First-principles data

Crystal & Functional & Remark & Result \\
\hline
Pd(110)/1L-MoS$_{2}$ contact & r2SCAN+rVV10 with HSE06 band edges & this method failed a lab check: a barrier's change between two contacts, against spectra & Schottky barrier to the conduction band 0.904 eV; Schottky barrier to the valence band 1.17 eV \\
β-Ga$_{2}$O$_{3}$(001) with a W$_{2}$B overlayer & r2SCAN with HSE06 band edges & this method failed its lab check & Schottky barrier to the conduction band 0.21 eV; Schottky barrier to the valence band 3.98 eV \\
diamond(110) with a PtCoO$_{2}$ overlayer & r2SCAN with HSE06 band edges & this method failed its lab check & Schottky barrier to the conduction band 3.05 eV; Schottky barrier to the valence band 2.24 eV \\
Ag(111) in contact with Hf-terminated SrHfO$_{3}$(101) & r2SCAN+rVV10 with HSE06 band edges & - & Schottky barrier to the conduction band 2.69 eV \\
InP(001) with a ZrB$_{2}$ overlayer & r2SCAN with HSE06 band edges & this method failed a lab check: a barrier's change between two contacts on one III–V crystal; this method failed a lab check: a barrier's change between two nitrides or other such compounds on Si or Ge & Schottky barrier to the conduction band 0.332 eV; Schottky barrier to the valence band 1.00 eV \\
InAlP$_{2}$(001) with a Hf overlayer & r2SCAN with HSE06 band edges & this method failed a lab check: a barrier's change between two contacts on one III–V crystal; this method failed a lab check: a barrier's change between two nitrides or other such compounds on Si or Ge & Schottky barrier to the conduction band 1.03 eV; Schottky barrier to the valence band 1.20 eV \\
GeS(001) contacted by PdCu$_{3}$(110) & r2SCAN+rVV10 with HSE06 band edges & this method failed a lab check: a barrier's change between two metals on one substrate & Schottky barrier to the conduction band 0.97 eV; Schottky barrier to the valence band 0.72 eV \\
Im-3m Ra(100) on I4/mcm Ba3SiO5(001) & r2SCAN+rVV10 with HSE06 band edges & this method failed a lab check: a barrier's change between two metals on one substrate & Schottky barrier to the conduction band 1.51 eV; Schottky barrier to the valence band 3.43 eV \\
SrAgP(10-10) contacted by Ta$_{3}$AlC$_{2}$(0001) & r2SCAN+rVV10 with HSE06 band edges & this method failed a lab check: a barrier's change between two metals on one substrate & Schottky barrier to the conduction band 1.00 eV; Schottky barrier to the valence band -0.06 eV \\
Si(111) with a Pt$_{7}$Cu overlayer & r2SCAN with HSE06 band edges & this method failed its lab check & Schottky barrier to the conduction band 0.65 eV; Schottky barrier to the valence band 0.47 eV \\
Nb(110) on HfO2(001) (baddeleyite structure) & r2SCAN+rVV10 with HSE06 band edges & - & Schottky barrier to the conduction band 1.40 eV \\
SrTiO$_{3}$(110) contacted by MnAs(10-10), lattice match 4 & r2SCAN+rVV10 with HSE06 band edges & this method failed a lab check: a barrier's change between two metals on one substrate & Schottky barrier to the conduction band 0.110 eV; Schottky barrier to the valence band 3.23 eV \\
P6/mmm LaGa2(0001) on Fm-3m ThO2(111) & r2SCAN+rVV10 with HSE06 band edges & this method failed a lab check: a barrier's change between two metals on one substrate & Schottky barrier to the conduction band 1.85 eV; Schottky barrier to the valence band 4.18 eV \\
InSb(110) contacted by TbZn(100) & r2SCAN+rVV10 with HSE06 band edges & this method failed a lab check: a barrier's change between two metals on one substrate; 4f levels left out & Schottky barrier to the conduction band -0.0740 eV; Schottky barrier to the valence band 0.163 eV \\
GaN covered by amorphous Al$_{0.6}$Ge$_{0.4}$O$_{1.7}$ & r2SCAN with hybrid band edges & a learned potential made the glass; this method failed a lab check: barrier for electrons & conduction band offset (Al$_{0.6}$Ge$_{0.4}$O$_{1.7}$ minus GaN) 1.749 eV \\
GaF$_{3}$(10-14) contacted by Au(110) & r2SCAN+rVV10 with HSE06 band edges & this method failed a lab check: a barrier's change between two metals on one substrate & Schottky barrier to the conduction band 1.90 eV; Schottky barrier to the valence band 5.86 eV \\
ZnGa$_{2}$S$_{4}$(100) contacted by NiB(010) & r2SCAN+rVV10 with HSE06 band edges & this method failed a lab check: a barrier's change between two metals on one substrate & Schottky barrier to the conduction band 1.86 eV; Schottky barrier to the valence band 1.71 eV \\
SiGe(110) with a BaSi overlayer & r2SCAN with HSE06 band edges & - & Schottky barrier to the conduction band 0.685 eV; Schottky barrier to the valence band 0.349 eV \\
SiGe covered by amorphous Al$_{0.9}$Y$_{0.1}$O$_{1.5}$ & r2SCAN with hybrid band edges & a learned potential made the glass; this method failed its lab check & conduction band offset (Al$_{0.9}$Y$_{0.1}$O$_{1.5}$ minus SiGe) 2.011 eV; valence band offset (barrier for holes from SiGe into Al$_{0.9}$Y$_{0.1}$O$_{1.5}$) 4.156 eV \\
monolayer WS2 on VS2 & r2SCAN+rVV10 with HSE06 band edges & this method failed a lab check: a barrier's change between two contacts, against spectra & Schottky barrier to the conduction band 1.61 eV; Schottky barrier to the valence band 0.459 eV \\
Al(111)/1L-GaS contact & r2SCAN+rVV10 with HSE06 band edges & this method failed a lab check: a barrier's change between two contacts, against spectra & Schottky barrier to the conduction band 0.626 eV; Schottky barrier to the valence band 2.648 eV \\
cubic C(100) contacted by YB$_{12}$(110), lattice match 3 & r2SCAN+rVV10 with HSE06 band edges & this method failed a lab check: a barrier's change between two metals on one substrate & Schottky barrier to the conduction band 4.68 eV; Schottky barrier to the valence band 0.628 eV \\
Zn$_{2}$SnO$_{4}$(001) [spinel (100)] contacted by Pt$_{2}$Si(100) & r2SCAN+rVV10 with HSE06 band edges & this method failed a lab check: a barrier's change between two metals on one substrate & Schottky barrier to the conduction band 0.50 eV; Schottky barrier to the valence band 2.31 eV \\
GaN(000-1) with a LaRh$_{3}$ overlayer & r2SCAN with HSE06 band edges & this method failed its lab check & Schottky barrier to the conduction band 1.29 eV; Schottky barrier to the valence band 1.86 eV \\
4H-SiC covered by amorphous P$_{0.8}$Ti$_{0.2}$O$_{2.4}$ & r2SCAN with hybrid band edges & a learned potential made the glass; this method failed a lab check: barrier for electrons & conduction band offset (P$_{0.8}$Ti$_{0.2}$O$_{2.4}$ minus 4H-SiC) 2.639 eV \\
CuAu(101) on MgO(001) (rock salt structure) & r2SCAN+rVV10 with HSE06 band edges & - & Schottky barrier to the conduction band 4.21 eV \\
Si(001) with an α-FeSi$_{2}$ overlayer, with Ge segregated at the interface & r2SCAN with HSE06 band edges & this method failed its lab check & Schottky barrier to the conduction band 0.70 eV; Schottky barrier to the valence band 0.41 eV \\
trigonal La$_{2}$O$_{3}$(01-11) contacted by TiAl$_{3}$(112) & r2SCAN+rVV10 with HSE06 band edges & this method failed a lab check: a barrier's change between two metals on one substrate & Schottky barrier to the conduction band 1.48 eV; Schottky barrier to the valence band 3.79 eV \\
Ca on Ga2AsP(110) & r2SCAN with HSE06 band edges & this method failed a lab check: a barrier's change between two contacts on one III–V crystal; this method failed a lab check: a barrier's change between two nitrides or other such compounds on Si or Ge & Schottky barrier to the conduction band 0.92 eV; Schottky barrier to the valence band 0.89 eV \\
SiGe(001) with a WN overlayer & r2SCAN with HSE06 band edges & this method failed its lab check & Schottky barrier to the conduction band 0.61 eV; Schottky barrier to the valence band 0.42 eV \\
Pb on InGaAs2(001) & r2SCAN with HSE06 band edges & this method failed a lab check: a barrier's change between two contacts on one III–V crystal; this method failed a lab check: a barrier's change between two nitrides or other such compounds on Si or Ge & Schottky barrier to the conduction band 0.122 eV; Schottky barrier to the valence band 0.397 eV \\
4H-SiC(0001) with an YB$_{12}$ overlayer & r2SCAN with HSE06 band edges & this method failed its lab check & Schottky barrier to the conduction band 2.48 eV; Schottky barrier to the valence band 0.66 eV \\